At the Meep, on r2SCAN level, Ruddlesden-Popper Sr₃Mo₂O₇ shows a contrast of the mask's dense lines of 99.9 % and a mask's difference in best focus between two pitches of 15.8 nm.